When Fe3Mn4Sc2C3 [C2/c] is calculated with DFT (r2SCAN), the heat of formation is -0.19 eV per atom.